Calculated properties

Within r²SCAN + SOC, holes in MgO5Te2 (space group #60) is found to have a maximum PF/τ at 300 K of 4.6 ×10¹⁰ W/(m K² s), a maximum PF/τ at 600 K of 12 ×10¹⁰ W/(m K² s) and a maximum PF/τ at 900 K of 21 ×10¹⁰ W/(m K² s).

Within HSE06 + SOC, conduction-band electrons in Cu3PS2Se2 (space group #31) is found to have a maximum PF/τ at 300 K of 17 ×10¹⁰ W/(m K² s), a maximum PF/τ at 600 K of 36 ×10¹⁰ W/(m K² s) and a maximum PF/τ at 900 K of 48 ×10¹⁰ W/(m K² s).

Holes in CuS2Y (space group #19) was studied in HSE06 + SOC, where its (S²σ/τ)_max at T = 300 K subject to abs(S) ≥ 100 μV/K equals 8.4 ×10¹⁰ W/(m K² s).

Holes in Ag2TeSe (space group Cm) was studied in HSE06 + SOC, where its maximum PF/τ at 300 K equals 0.43 ×10¹⁰ W/(m K² s), its maximum PF/τ at 600 K equals 1.5 ×10¹⁰ W/(m K² s) and its maximum PF/τ at 900 K equals 2.8 ×10¹⁰ W/(m K² s).